Compound & Space group & System & Functional & Remark & Result \\
\hline
Rh2Al5 & #194 & - & r²SCAN & - & energy above hull 0.0 meV/atom; cohesive energy 4.92 eV/atom; states at Fermi level 0.08 per eV per atom; unenhanced Sommerfeld coefficient 1.40 mJ/(mol K²); density 5.35 g/cm³ \\
Sm2BiSb & #166 & temperature: melting, phases: both & ab initio molecular dynamics (r2SCAN, at a learned potential's melting point) & - & heat of fusion by ab initio dynamics 166.0 kJ/mol; change of volume on melting by ab initio dynamics 6.0 %; density of the melt at the calculated melting point, by ab initio dynamics 7.04 g/cm³; mean diffusion coefficient of the melt's atoms at the calculated melting point, by ab initio dynamics 2.1 10⁻⁵ cm²/s; density of states at the Fermi level of the melt at the calculated melting point, by ab initio dynamics 0.60 per eV and atom; volume of the crystal at the calculated melting point, by ab initio dynamics 35.15 Å³ per atom \\
glassy As0.05Te0.45S0.5 & - & - & r2SCAN+rVV10 & a learned potential made the glass & vibrational entropy at 300 K 4.99 k_B per atom; zero-point energy 28.8 meV/atom \\
Au2Ga & #11 & - & r²SCAN & - & energy above hull 3 meV/atom; cohesive energy 3.38 eV/atom; states at Fermi level 0.31 per eV per atom; unenhanced Sommerfeld coefficient 2.19 mJ/(mol K²); density 13.99 g/cm³; formation energy with spin-orbit coupling -0.163 eV/atom \\